crystal; space group; method; bulk modulus [GPa]
MgZnPN3; Cc; r2SCAN+rVV10; 182
Sr2RhIrZn6; R-3m; r²SCAN; 69